1. La3AcTe2 [I4mm]: r2SCAN+rVV10 net moment 0.00 μB per formula unit
2. BeAl2Ge2As4 [P-42_1m]: r2SCAN+rVV10 total spin moment 0.00 μB/formula unit
3. TiRhP [Pnma]: r2SCAN net magnetic moment per formula unit 0.00 μB
4. Cu7O8 [R-3m]: r2SCAN (remark: the magnetic order is undecided) total magnetic moment 1.52 μB/formula unit
5. CdGa4Sb4Se [Cm]: r2SCAN net magnetic moment 0.00 μB per formula unit
6. ZnSc3N2 [P6_3/mmc]: r2SCAN magnetic moment 0.2 μB per formula unit
7. Tl3SbS3 [R3m]: r2SCAN+rVV10 magnetic moment per formula unit 0.00 μB
8. PbHfO3 [Ima2]: r2SCAN magnetic moment 0.00 μB per formula unit
9. CsTi2W9Si22N44 [Pm]: r2SCAN total magnetic moment 1.06 μB/formula unit
10. Cr4AgZnSe8 [F-43m]: PBEsol magnetic moment 11.06 μB per formula unit
11. neodymium oxysulfide (Nd2O2S) [P-3m1]: PBEsol (remark: other calculations of this phase find no net moment) total spin moment 6.0 μB per formula unit
12. Tl3Cu2AlMo4O16 [I-42d]: r2SCAN+U total magnetic moment 0.00 μB/formula unit
13. TiGeRuO6 [Cmm2]: r2SCAN magnetic moment 0.03 μB per formula unit
14. In2Ga4O9 [C2/m]: PBEsol magnetic moment 0.00 μB per formula unit
15. BaPbVO4 [Cmcm]: HSE06 (remark: another spin order may be lower) magnetic moment per formula unit 1.00 μB
16. B2 SmRh: r2SCAN (remark: other calculations of this phase find no net moment) net magnetic moment 5.36 μB per formula unit
17. PtReF6 [C2/m]: r2SCAN net moment 0.00 μB per formula unit
18. Zr2TiGe3N8 [P2_1/m]: r2SCAN total spin moment 0.00 μB per formula unit
19. CoMn2TeO6 [R3]: r2SCAN+U net magnetic moment 3.0 μB/formula unit
20. Sc3Mn2CuPb3 [Amm2]: N12 (remark: another spin order may be lower) total magnetic moment 6.09 μB per formula unit
21. melilite-type Sr2MnGe2OS6: r2SCAN net magnetic moment per formula unit 0.00 μB
22. rhenium tetrachloride (ReCl4) [Cmmm]: LDA net moment 0.00 μB/formula unit
23. NiHfON [P2_1/m]: r2SCAN total magnetic moment 0.00 μB per formula unit
24. BaFe2Al6Si3 [P6/mmm]: r2SCAN magnetic moment 0.00 μB per formula unit